Calculated properties

When Ag3TeSe2 (space group No. 12) is calculated with r2SCAN+rVV10, the λ at the reflectance dip is 550 nm and the dip reflectivity R_dip is 29 %.

We ran AM05 on Cu2ZnSnS3Se (space group No. 1) and found that its formation energy per atom is -0.4 eV per atom.

When the (011) surface of LiB13C2 (space group Imma) (ending in Li over 2 B, from the bulk band edges) is calculated with r²SCAN, the conduction band minimum below the vacuum level is 2.8 eV.

We ran r²SCAN on Eu3V2O7 (space group I4/mmm) (remark: the magnetic order is undecided) and found that its net magnetization is 0.6 μB/atom.

We ran HSE on Hf7P3 (space group No. 186) and found that its density of states N(E) averaged over approximately EF ± 0.4 eV is 0.600 states/eV per atom.

We ran r²SCAN on Y3GaC (space group No. 221) and found that its stiffness coefficient c11 is 193 GPa, its stiffness coefficient c12 is 29.4 GPa and its stiffness coefficient c44 is 64.9 GPa.

We ran r²SCAN on K3LuGe2O7 (space group No. 194) and found that its E_above_hull is 0.0 meV/atom, its cohesion energy is 4.99 eV per atom and its density is 4.18 g/cc.

When ScZr2As2 (space group P4/mbm) is calculated with r²SCAN, the unsigned quadrupole coupling constant (QCC) of Zr is 26.7 MHz, the max. NQR freq. (Zr) is 8.00 MHz, the electric field gradient Vzz at As is 2.43 ×10²¹ V/m², the EFG asymmetry parameter η at the As site is 0.91, the unsigned quadrupole coupling constant (QCC) of As is 18.3 MHz and the max. NQR freq. (As) is 10.3 MHz.

When Sc vacancy in Sc6TeO12 (space group R-3) is calculated with HSE (remark: further charges may be stable), the (+3/+2) defect level above the top of the valence band is 1.06 eV, the (+3/+2) defect level below the bottom of the conduction band is 4.35 eV, the (+2/+1) defect level above the top of the valence band is 1.17 eV, the (+2/+1) defect level below the bottom of the conduction band is 4.24 eV, the (+1/0) defect level above the top of the valence band is 1.69 eV and the (+1/0) defect level below the bottom of the conduction band is 3.71 eV.

When NaIO2F2 (space group Cmcm) is calculated with r²SCAN, the isochoric specific heat capacity (298 K) is 0.562 J/(g K).

When a lead dopant on a bismuth site in Sr2Bi2O2Se3 (space group No. 12) is calculated with r2SCAN with HSE06 band edges, the (0/−1) defect level above the top of the valence band is 0.01 eV and the (0/−1) defect level below the bottom of the conduction band is 1.68 eV.

When Ga2Al2Sn (space group No. 139) is calculated with r²SCAN, the Ga 4s partial density of states at the Fermi level per eV per Ga atom is 0.043, the Ga 4p partial density of states at the Fermi level per eV per Ga atom is 0.23, the Al 3p partial density of states at the Fermi level per eV per Al atom is 0.15, the Sn 5s partial density of states at the Fermi level per eV per Sn atom is 0.061 and the Sn 5p partial density of states at the Fermi level per eV per Sn atom is 0.35.

We ran r2SCAN+rVV10 on the (31-2) facet of Sc4AsTe4 (space group No. 12) (top layer Sc, then Sc2AsTe4) and found that its work function φ is 4.1 eV.

We ran r²SCAN on Ta6AlSi (space group No. 200) and found that its imaginary part of the interband dielectric function at 0.5 eV is 77, its imaginary part of the interband dielectric function at 0.75 eV is 47, its imaginary part of the interband dielectric function at 1 eV is 23, its imaginary part of the interband dielectric function at 1.25 eV is 25, its imaginary part of the interband dielectric function at 1.5 eV is 34 and its imaginary part of the interband dielectric function at 2 eV is 23.

We ran PBEsol+DMFT on Au substituting for Zn in Ti2CoZn (space group P4/mmm) (1 in 8) and found that its largest persistent d-electron local moment in the paramagnet is 0.574 Bohr magnetons and its largest unscreened (instantaneous) d-shell local moment is 1.690 Bohr magnetons.

When TlTa3O6(SeO3)2 (space group P-3m1) is calculated with r2SCAN shifted to the HSE06 gap, the photon energy hν at the 1 per micron onset of direct absorption is 4.54 eV, the calculated energy difference ΔE (absorption onset minus band gap) is 0.35 eV, the photon energy hν at the 10 per micron onset of direct absorption is 4.84 eV, the direct optical absorption coefficient α at λ = 589 nm is 0.00 per μm and the ideal PCE at 0.5 μm absorber thickness (direct transitions only) is 0.0 %.

When a statistically disordered mixed crystal of Ge0.95Cd0.05Se (space group No. 62) is calculated with r2SCAN+rVV10, the atomic volume is 24 Å3/atom.

We ran r2SCAN+U+rVV10 shifted to the HSE06 gap on FeTe3O7Cl (space group No. 14) and found that its n(589 nm) at 19° from the a axis is 2.08, its refractive index for 589 nm light polarised parallel to the b-axis is 2.20 and its n at 589 nm along the indicatrix axis 40° from the crystallographic c axis is 2.25.

When ramsdellite TiO2 (space group Pnma) is calculated with r²SCAN, the longest O–X distance (X = first-shell neighbor) is 2.101 Å.

We ran GGA-PBEsol on scheelite-type LuVO4 (space group No. 88) (at p = 5 GPa) and found that its lowest q = 0 optical phonon frequency ν_opt (minus sign if imaginary) is 116.0 cm^-1.

We ran r²SCAN on VPd6Au2 (space group No. 189) (remark: metallic, and in good metals electrons carry most of the heat) and found that its bulk-to-shear modulus ratio is 3.82, its longitudinal elastic wave velocity (vl) is 4.18 km/s, its transverse elastic wave velocity vt is 1.84 km/s, its vm is 2.08 km/s, its ΘD is 249 K and its κL,min is 0.71 W/(m·K).

When Ba2CdGa7 (space group No. 115) is calculated with r²SCAN, the mean Bader basin volume V_Bader of Ba is 26.4 Å^3, the mean Bader basin volume V_Bader of Cd is 23.4 Å^3 and the mean Bader basin volume V_Bader of Ga is 22.0 Å^3.

When CB electrons in CuHg2GaS4 (space group No. 82) is calculated with HSE06 + spin-orbit coupling, the thermoelectric power at 600 K and a carrier density of 1e+18 cm⁻³ is -316 μV/K, the thermoelectric power at 600 K and a carrier density of 1e+19 cm⁻³ is -142 μV/K and the thermoelectric power at 600 K and a carrier density of 1e+20 cm⁻³ is -46 μV/K.

When CsSeCN (space group No. 62) is calculated with r2SCAN+rVV10, the atomic volume is 27 Å3/atom.